{"formula": "Sr2Mg2BiSb", "sg": "P4/nmm, tetragonal", "case": "superlattice, 2/2 stacking", "xc": "GGA-PBEsol", "mean atomic volume [Å^3/atom]": 29.6}